Simulation summary

We ran r²SCAN+rVV10 on an atomically thin sheet of MoSSe [Pnnm] (3L) and found that its surface electron affinity is 4.15 eV.
We ran r2SCAN on the (010) surface of Ca2MgMoO6 [P21/c] (ending in O over O, from the bulk band edges) and found that its surface electron affinity is 4.28 eV.
We ran HSE06 on a (100) slab of half-Heusler YPdSb [F$\bar{4}$3m] (outermost layer a half layer of Pd, subsurface YSb, from the bulk band edges) and found that its surface electron affinity is 3.22 eV.
We ran r2SCAN on a (100) slab of Ti$_3$SnO$_8$ [P2] (outermost layer 2 O, subsurface TiSn, from the bulk band edges) and found that its surface electron affinity is 5.37 eV.
We ran r2SCAN on a (101) slab of MgZnZrO$_4$ [Imma] (outermost layer a half layer of Mg, subsurface Zn, from the bulk band edges) and found that its surface electron affinity is 1.30 eV.
When a (11-20)-oriented surface of barium europium tantalum oxide (Ba2EuTaO6) [R-3, rhombohedral] (top layer half a plane of O, then O, from the bulk band edges) is calculated with HSE06, the surface electron affinity is 3.20 eV.
We ran r²SCAN+rVV10 on a (100) slab of C$_7$H$_5$LaO$_7$S [P$\bar{1}$] (outermost layer H (out of 4 H), subsurface H, O, O, O, C, 3 H (out of 4 H) and LaO, from the bulk band edges) and found that its surface electron affinity is 2.98 eV.
When a (30$\bar{1}$) slab of CdZnS$_2$ [Cm] (outermost layer S, subsurface Cd$_2$Zn$_2$S$_3$, from the bulk band edges) is calculated with HSE06, the surface electron affinity is 4.09 eV.
When a (001) slab of orthorhombic yttrium fluoride [Pnma] (outermost layer 2 F, subsurface F, from the bulk band edges) is calculated with HSE06, the surface electron affinity is -0.16 eV.
Experiment gives SrTiO3 (Pm-3m) a surface electron affinity of 3.9 eV. We ran r2SCAN on a (100) slab of strontium titanate (SrTiO$_3$) [P4mm] (outermost layer SrO, subsurface TiO$_2$, from the bulk band edges) and found that its surface electron affinity is 1.40 eV.
When a (11$\bar{2}$0) slab of CdHgZnTe$_3$ [P3m1] (thickness t = 9.0 Å) is calculated with WC, the surface electron affinity is 4.01 eV.
When a (0001) slab of BaGeTeO$_6$ [P$\bar{6}$c2] (outermost layer a half layer of Ba, subsurface 3 O, from the bulk band edges) is calculated with r2SCAN, the surface electron affinity is 0.44 eV.
When a (101) slab of FeVMoO$_7$ [P$\bar{1}$] (outermost layer O (out of FeO$_2$), subsurface Mo, 2 O, O, FeO (out of FeO$_2$) and 2 O, from the bulk band edges) is calculated with r²SCAN+U, the surface electron affinity is 6.08 eV.
When a (11$\bar{2}$0) slab of Hg$_4$ZnSe$_2$Te$_3$ [R3m] (thickness t = 8.9 Å) is calculated with HISS, the surface electron affinity is 4.12 eV.
When the (010) surface of Fe2Nb2O7 [C2/m] (4.0 Å film) is calculated with HSE06 (remark: doubtful: this k-mesh is coarse for a metal), the surface electron affinity is 3.48 eV.
We ran HSE06 on a (2$\bar{1}$$\bar{1}$6) slab of YAg$_3$Te$_3$ [R$\bar{3}$] (outermost layer Ag$_2$Te$_2$, subsurface AgTe, from the bulk band edges) and found that its surface electron affinity is 3.50 eV.
We ran r2SCAN on a (01$\bar{1}$2) slab of manganese carbodiimide (MnCN$_2$) [R$\bar{3}$m] (outermost layer N, subsurface MnC, from the bulk band edges) and found that its surface electron affinity is 2.70 eV.
We ran HSE06 on a (10$\bar{1}$4) slab of Li$_2$Ta$_4$O$_{11}$ [R$\bar{3}$c] (outermost layer O (out of TaO$_2$), subsurface Li, TaO (out of TaO$_2$) and O, from the bulk band edges) and found that its surface electron affinity is 2.05 eV.
We ran HSE06 on the (110) surface of GaCrTeO6 [P42nm] (ending in 3 O over Ga2Cr2Te2O6, from the bulk band edges) and found that its surface electron affinity is 4.81 eV.
We ran r2SCAN on a (001) slab of scandium vanadate (ScVO$_4$) [Cmcm] (outermost layer a half layer of Sc, subsurface O, from the bulk band edges) and found that its surface electron affinity is 3.49 eV.
When a (100) slab of spinel CoRh$_2$S$_4$ (outermost layer Co, subsurface 2 S, from the bulk band edges) is calculated with r2SCAN, the surface electron affinity is 5.09 eV.
When the (010) surface of Ca3InN3 [Cmcm] (ending in Ca over Ca2N3, from the bulk band edges) is calculated with HSE06, the surface electron affinity is 2.74 eV.
We ran HSE06 on a (001) slab of TiMnO$_4$ [P2/c] (thickness t = 9.7 Å) (remark: not the ground state) and found that its surface electron affinity is 5.58 eV.
We ran HSE06 on a (010) slab of Ba$_2$BiAlS$_5$ [Pnma] (outermost layer Ba, subsurface S, from the bulk band edges) and found that its surface electron affinity is 1.13 eV.